Calculated properties

## CuIrRuSi (space group F-43m)
r2SCAN meta-GGA results
Ru 4d orbital occupancy per atom: 7.6
mean energy of the filled ruthenium 4d states measured from the Fermi level: -2.62 eV
Ir 5d orbital occupancy per atom: 8.2
mean energy of the filled iridium 5d states measured from the Fermi level: -3.40 eV
Cu 3d orbital occupancy per atom: 9.6
mean energy of the filled copper 3d states measured from the Fermi level: -3.06 eV

## Cu4La5P4O4Cl2 (space group I4/mmm)
r2SCAN meta-GGA results
EFG Vzz (Cu): -4.85 ×10²¹ V/m²
Cu quadrupolar asymmetry parameter ηQ: 0.47
magnitude of e²qQ/h at the Cu site: 25.8 MHz
highest-frequency Cu NQR line: 13.4 MHz
EFG Vzz (O): 0.65 ×10²¹ V/m²
O quadrupolar asymmetry parameter ηQ: 0.43

## Pb7Sn2Si (space group Cm)
r2SCAN meta-GGA results
ρ: 7.503 g/cm^3
mean nearest-neighbour distance: 2.851 Å
cell parameter a: 24.74 Å
unit-cell parameter b: 4.735 Å
unit-cell parameter c: 6.736 Å
β (conventional cell): 105.7 °

## orthorhombic bismuth triselenide (space group Pnma)
HSE06 + spin-orbit coupling results
thermopower of the undoped material at 600 K assuming DOS-proportional scattering: -704 uV/K
thermopower of the undoped material at 900 K assuming DOS-proportional scattering: -481 uV/K